First-principles data

Crystal  Space group  Functional  Result
Ag5Se6Sn  C2/m  r2SCAN meta-GGA  interband ε2 (0.5 eV) 72; interband ε2 (0.75 eV) 45; interband ε2 (1 eV) 26; interband ε2 (1.25 eV) 15; interband ε2 (1.5 eV) 11; interband ε2 (2 eV) 4.8
RuSc3  Immm  r2SCAN meta-GGA  interband ε2 (3 eV) 14; interband ε2 (5 eV) 7.7
Ga2MnNi2  P-3m1  r2SCAN meta-GGA  interband ε2 (0.5 eV) 43; interband ε2 (0.75 eV) 30; interband ε2 (1 eV) 22; interband ε2 (1.25 eV) 15; interband ε2 (1.5 eV) 15; interband ε2 (2 eV) 14
AgO3Ra2  Immm  r2SCAN meta-GGA  interband ε2 (0.5 eV) 0.00; interband ε2 (0.75 eV) 0.00; interband ε2 (1 eV) 0.00; interband ε2 (1.25 eV) 0.01; interband ε2 (1.5 eV) 0.11; interband ε2 (2 eV) 0.94